Calculated properties

| crystal | space group | theory | result |
|---|---|---|---|
| zinc-blende cadmium(II) telluride | - | DFT (LDA) | volume of the conventional unit cell (Z = 4) 260.4 Å³; volume per atom 32.55 Å³ |
| GdZnSbO | No. 129 | DFT-r2SCAN | unit cell volume 159.0 Å³; number of formula units Z 2 |
| Sn5S3Te2 | Immm | DFT-r2SCAN | cell volume 552.1 Å³; number of atoms in the cell 20 |
| SrPdAl11 | No. 12 | DFT-r2SCAN | unit-cell volume (Z = 2) 458.6 Å³ |